Simulation summary

We ran HSE06 on cubic MoF$_6$ and found that its computed minimum vertical gap between the valence and conduction bands is 6.18 eV and its computed E$_g$^SOC is 6.03 eV.
When Ag5 Ba2 Se6 Y1 (space group C2/m) is calculated with HSE06, the computed minimum vertical gap between the valence and conduction bands is 2.06 eV and the computed E$_g$^SOC is 1.89 eV.
When B1 Ba2 Br1 O3 (space group P$\bar{3}$m1) is calculated with r²SCAN, the computed minimum vertical gap between the valence and conduction bands is 3.97 eV.
We ran HSE06 on Ag1 Ce1 K1 Se3 (space group P2$_1$/m) and found that its computed minimum vertical gap between the valence and conduction bands is 1.15 eV, its computed E$_g$^SOC is 0.97 eV and its computed minimum direct band gap with spin-orbit coupling is 1.02 eV.
We ran HSE06 on KVO$_2$(SeO$_4$)·H$_2$O (space group P2$_1$/c) and found that its computed minimum vertical gap between the valence and conduction bands is 4.70 eV, its ρ is 3.07 g cm⁻³ and its decomposition energy ΔE$_d$ (compound minus competing phases) is 21 meV/atom.
When PON (space group I212121) is calculated with HSE06, the computed minimum vertical gap between the valence and conduction bands is 7.24 eV and the computed E$_g$^SOC is 6.74 eV.
When O6 Tl1 U2 (space group Imma) is calculated with HSE06, the computed minimum vertical gap between the valence and conduction bands is 2.88 eV.
When CaAg2F8 (space group P4/mcc) is calculated with r²SCAN, the computed minimum vertical gap between the valence and conduction bands is 1.85 eV.
We ran HSE06 on K2Mn3Po4 (space group Ibam) and found that its computed minimum vertical gap between the valence and conduction bands is 2.12 eV.
We ran HSE06 on Cl6 Fe2 Li1 Rb1 (space group P1) and found that its computed minimum vertical gap between the valence and conduction bands is 3.73 eV.
When Br6 Ga2 Sr1 (space group R3) is calculated with HSE06, the computed minimum vertical gap between the valence and conduction bands is 4.22 eV and the computed E$_g$^SOC is 4.16 eV.
We ran HSE06 on F6 Ga1 Li1 Ra1 (space group P312) and found that its computed minimum vertical gap between the valence and conduction bands is 8.29 eV, its computed E$_g$^SOC is 8.04 eV and its computed minimum direct band gap with spin-orbit coupling is 8.08 eV.
When Hf1 Mo3 O12 Tl2 (space group R32) is calculated with r2SCAN+U, the computed minimum vertical gap between the valence and conduction bands is 3.25 eV.
When K5(AsO4)F2 (space group Amm2) is calculated with r²SCAN, the computed minimum vertical gap between the valence and conduction bands is 4.27 eV.
When Pb2CdO2I2 (space group C2/m) is calculated with HSE06, the computed minimum vertical gap between the valence and conduction bands is 3.23 eV, the computed E$_g$^SOC is 2.75 eV and the computed minimum direct band gap with spin-orbit coupling is 2.92 eV.
We ran r2SCAN+rVV10 on Na2Ba2Te3 (space group I213) and found that its computed minimum vertical gap between the valence and conduction bands is 2.59 eV.
We ran HSE06 on Br1 Ca4 P1 Se2 (space group P2/m) and found that its computed minimum vertical gap between the valence and conduction bands is 1.65 eV and its computed E$_g$^SOC is 1.64 eV.
We ran HSE06 on Al1 Mn1 O8 W2 (space group Pc) and found that its computed minimum vertical gap between the valence and conduction bands is 1.49 eV.
We ran r2SCANh on tetragonal CsPb$_2$Br$_5$ (at the r2SCAN+rVV10 geometry) and found that its computed minimum vertical gap between the valence and conduction bands is 4.22 eV.
We ran HSE06 on As4 Si1 Te7 (space group P$\bar{3}$m1) and found that its computed minimum vertical gap between the valence and conduction bands is 0.37 eV.
When Ag2 I4 Zn1 (space group I$\bar{4}$2m) is calculated with HSE06, the computed minimum vertical gap between the valence and conduction bands is 3.18 eV, the computed E$_g$^SOC is 2.87 eV and the computed minimum direct band gap with spin-orbit coupling is 2.87 eV.
We ran HSE06 on Fe1 K3 Se3 (space group P2$_1$/c) and found that its computed minimum vertical gap between the valence and conduction bands is 2.45 eV.
When Hf1 Pt1 Sn1 (space group F$\bar{4}$3m) is calculated with HSE06, the computed minimum vertical gap between the valence and conduction bands is 2.46 eV, the computed E$_g$^SOC is 1.12 eV and the computed minimum direct band gap with spin-orbit coupling is 2.50 eV.
We ran r2SCAN+rVV10 on C13H7F4N (space group Pc) and found that its computed minimum vertical gap between the valence and conduction bands is 2.47 eV.